{"formula": "B2SZr2", "sg": "P63/mmc, no. 194", "xc": "phonons alone in r2SCAN, at 300 K", "electron λ_mfp(300 K) [nm]": 30.6}
{"formula": "TiMoH4", "sg": "R-3m", "xc": "phonons alone in PBEsol, at 300 K", "electron λ_mfp(300 K) [nm]": 4.3}
{"formula": "Li2MgPb", "sg": "Fm-3m, no. 225", "xc": "phonons alone in PBEsol, at 300 K", "electron λ_mfp(300 K) [nm]": 10.4}
{"formula": "CaSi2Tc2", "sg": "I4/mmm, no. 139", "xc": "phonons alone in PBEsol, at 300 K", "electron λ_mfp(300 K) [nm]": 2.2}
{"formula": "Au4RbTh", "sg": "P6/mmm, no. 191", "xc": "phonons alone in PBEsol, at 300 K", "electron λ_mfp(300 K) [nm]": 9.4}
{"formula": "Cu2Si2Y", "sg": "I4/mmm, no. 139", "xc": "phonons alone in PBEsol, at 300 K", "electron λ_mfp(300 K) [nm]": 18.0}
{"formula": "Hf2N3Sr", "sg": "P-3m1, no. 164", "xc": "phonons alone in PBEsol, at 300 K", "electron λ_mfp(300 K) [nm]": 7.9}
{"formula": "ZrZnGa", "sg": "Cmmm", "xc": "phonons alone in PBEsol, at 300 K", "electron λ_mfp(300 K) [nm]": 7.3}
{"formula": "Al3BaCo2Ga6", "sg": "P6/mmm, no. 191", "xc": "phonons alone in PBEsol, at 300 K", "electron λ_mfp(300 K) [nm]": 19.2}
{"formula": "PPtSr", "sg": "P63/mmc, no. 194", "xc": "phonons alone in PBEsol, at 300 K", "electron λ_mfp(300 K) [nm]": 4.4}
{"formula": "CaH2LaSi2", "sg": "Amm2, no. 38", "xc": "phonons alone in PBEsol, at 300 K", "electron λ_mfp(300 K) [nm]": 8.3}
{"formula": "Bi2RuZr6", "sg": "P-62m, no. 189", "xc": "phonons alone in PBEsol, at 300 K", "electron λ_mfp(300 K) [nm]": 1.6}